{"formula": "Sc5Sb4Te", "sg": "I4/m", "case": "(100) surface, ending in half a plane of ScTe over ScSb", "xc": "r2SCAN+rVV10", "work function [eV]": 3.8}
{"formula": "Ge₂Sn", "sg": "P-3m1, trigonal", "xc": "rVV10", "theoretical band gap [eV]": 0.0}
{"formula": "PdPtSn₂Sr", "sg": "I-4m2, tetragonal", "xc": "r2SCAN meta-GGA", "resistivity times mean free path along worst axis [×10⁻¹⁶ Ω m²]": 16.1}
{"formula": "MoO3-II", "sg": "P21/m", "case": "electrons", "xc": "HSE06 + spin-orbit coupling", "Seebeck coefficient at 300 K (doping 1e+18 per cm³) [μV/K]": -590, "Seebeck coefficient at 300 K (doping 1e+19 per cm³) [μV/K]": -392, "Seebeck coefficient at 300 K (doping 1e+20 per cm³) [μV/K]": -202, "Seebeck coefficient at 300 K (doping 1e+21 per cm³) [μV/K]": -60}
{"formula": "CsCu₂S₄V", "sg": "Ama2, orthorhombic", "xc": "PET-OMAD-S+D3(BJ) (machine-learned potential)", "volume [Å³ per atom]": 21}
{"formula": "Ni2ZnGa4", "sg": "R-3m", "xc": "r2SCAN meta-GGA", "field gradient Vzz (Ni) [×10²¹ V/m²]": -1.54, "field gradient's asymmetry (Ni)": 0.00, "quadrupole coupling size (Ni) [MHz]": 6.02, "highest NQR line (Ni) [MHz]": 3.01, "field gradient Vzz (Zn) [×10²¹ V/m²]": -11.2, "field gradient's asymmetry (Zn)": 0.00}
{"formula": "Au₂P₄Sr", "sg": "Fddd, orthorhombic", "case": "for T = 300 K", "xc": "r2SCAN meta-GGA", "median speed (heat carriers along the best direction) [km/s]": 1.5, "median lifetime (heat carriers along the best direction) [ps]": 4.1}
{"formula": "Cu2SnTe4", "sg": "I-42m", "xc": "r2SCAN+rVV10", "states at Fermi level with spin-orbit coupling [per eV per atom]": 0.48}
{"formula": "InO₄V(110)", "sg": "Cmcm, orthorhombic", "case": "O-terminated, with V and 2 O beneath", "xc": "r2SCAN meta-GGA", "filled surface states above valence top [eV]": 1.39, "empty surface states below conduction bottom [eV]": 0.15, "tensile surface stress averaged over directions [N/m]": -0.4}
{"formula": "Ge₃Li₄Sr", "sg": "P4/mmm, tetragonal", "xc": "HSE06 hybrid DFT", "density of states within about 0.2 eV of the Fermi level [states/eV per atom]": 0.372}
{"formula": "Ca2Cu3GaGe4", "sg": "P-4m2", "xc": "r2SCAN meta-GGA", "plasma frequency [eV]": 4.74, "rms Fermi velocity [×10⁵ m/s]": 8.19, "resistivity times mean free path [×10⁻¹⁶ Ω m²]": 18.7, "lowest plasma frequency [eV]": 2.00, "highest plasma frequency [eV]": 5.63, "resistivity times mean free path along best axis [×10⁻¹⁶ Ω m²]": 13.5}
{"formula": "C₁₀H₂₀MnO₁₂", "sg": "P-1, triclinic", "xc": "r2SCAN+U+rVV10", "energy above hull [meV/atom]": 127, "density [g/cm³]": 1.77}
{"formula": "AlCu₂InTe₄", "sg": "I-4, tetragonal", "xc": "r2SCAN meta-GGA", "volume [Å³ per atom]": 29}
{"formula": "AuGaSn", "sg": "F-43m, cubic", "xc": "r2SCAN meta-GGA", "volume [Å³ per atom]": 22}
{"formula": "Gd₇O₁₂Y", "sg": "I2₁2₁2₁, orthorhombic", "case": "for T = 300 K", "xc": "r2SCAN meta-GGA", "lattice thermal conductivity within one 100 nm grain (a) [W/(m K)]": 4.3, "lattice thermal conductivity within one 100 nm grain (b) [W/(m K)]": 4.3, "lattice thermal conductivity within one 100 nm grain (c) [W/(m K)]": 4.2}
{"formula": "Gd₂O₇Si₂", "sg": "C2/m, monoclinic", "case": "(100) plane strained biaxially by -0.75%", "xc": "r2SCAN meta-GGA", "remark": "without LO-TO splitting", "top optical phonon [cm⁻¹]": 1060}
{"formula": "Ag₄CaIn₂Sr", "sg": "R-3m, rhombohedral", "xc": "r2SCAN meta-GGA", "absorption of a small sphere in water (400 to 700 nm) [μm²/μm³]": 37, "absorption of a small sphere in water (700 to 1350 nm) [μm²/μm³]": 4.6}
{"formula": "C₁₄H₂₃NO₂", "sg": "P-1, triclinic", "xc": "r2SCAN+rVV10", "mean electron mass [electron masses]": 5.60}
{"formula": "K₃NaSe₆U₂", "sg": "C2/m, monoclinic", "xc": "r2SCAN+rVV10", "sizes of spin moments (with spin-orbit coupling, U) [μB]": 1.90, "net spin moment (with spin-orbit coupling) [μB per formula unit]": 3.77}
{"formula": "Ba2B6O9(OH)4", "sg": "P21", "case": "on the r2SCAN structure", "xc": "G0W0 and the Bethe-Salpeter equation, for the lowest exciton, which may be dark or indirect", "theoretical optical gap [eV]": 7.72}
{"formula": "AlO₄Ta", "sg": "P2₁/c, monoclinic", "case": "for T = 300 K", "xc": "r2SCAN meta-GGA", "median free path (heat carriers) [nm]": 19, "median speed (heat carriers) [km/s]": 3.4, "median lifetime (heat carriers) [ps]": 5.6}
{"formula": "GaGeLa₂", "sg": "P2₁/m, monoclinic", "xc": "r2SCAN meta-GGA", "states at the Fermi level [per eV per atom]": 0.35}
{"formula": "C12H9InO6", "sg": "Pmc21", "xc": "r2SCAN+rVV10", "field gradient Vzz (In) [×10²¹ V/m²]": -7.83, "field gradient's asymmetry (In)": 0.14, "quadrupole coupling size (In) [MHz]": 146, "highest NQR line (In) [MHz]": 24.3}
{"formula": "a-HfO₂–Sc₂O₃–Ta₂O₅ (90.7 mol% HfO₂, 6 mol% Sc₂O₃, 3.3 mol% Ta₂O₅)", "xc": "r2SCAN+rVV10", "remark": "a learned potential made the glass", "density [g/cm³]": 8.935, "Young's modulus [GPa]": 146.534, "mean coordination of the cations": 6.399, "mean bond length [Å]": 2.104, "formation energy [eV/atom]": -3.697}
{"formula": "GaAsO4", "sg": "P21/c", "xc": "GGA-PBEsol", "remark": "doubtful", "mean electronic relative permittivity": 4.776, "long-wavelength refractive index (mean over directions)": 2.186}
{"formula": "Eu₂MgNpO₆", "sg": "C2/m, monoclinic", "xc": "r2SCAN+U", "resistivity times mean free path along worst axis [×10⁻¹⁶ Ω m²]": 91.6, "spin polarisation of current [%]": 100}
{"formula": "Hf₃SeTe₂", "sg": "R32, rhombohedral", "xc": "PET-OMat-S (machine-learned potential)", "lowest optical phonon at the zone centre (negative if imaginary) [cm⁻¹]": 89.39}
{"formula": "NiIn2S4", "sg": "Imma", "case": "at 600 K", "xc": "r2SCAN meta-GGA", "median free path (heat carriers) [nm]": 70, "median speed (heat carriers) [km/s]": 2.8, "median lifetime (heat carriers) [ps]": 21}
{"formula": "Li3Fe(BO3)2", "sg": "P-1", "xc": "HSE06 hybrid DFT", "sizes of the largest moments within atomic spheres (Fe) [μB]": 3.83, "sizes of the largest moments within atomic spheres (O) [μB]": 0.12}
{"formula": "MnSe₄Te", "sg": "C2/m, monoclinic", "xc": "r2SCAN+rVV10", "nearest neighbours (Mn–Se) [Å]": 2.51, "nearest neighbours (Te–Se) [Å]": 2.77}
{"formula": "Y3NiRu", "sg": "Pmmn", "xc": "r2SCAN meta-GGA", "nearest neighbours (Ni–Ru) [Å]": 2.44, "nearest neighbours (Y–Ni) [Å]": 2.73, "nearest neighbours (Y–Ru) [Å]": 2.80}
{"formula": "F₆Na₂Th", "sg": "P321, trigonal", "xc": "r2SCAN meta-GGA", "rms displacement at 298 K (Na, c) [Å]": 0.226, "rms displacement at 298 K (Na, perpendicular to c) [Å]": 0.116, "rms displacement at 298 K (Th, c) [Å]": 0.066, "rms displacement at 298 K (Th, perpendicular to c) [Å]": 0.093, "rms displacement at 298 K (F, c) [Å]": 0.128, "rms displacement at 298 K (F, perpendicular to c) [Å]": 0.127}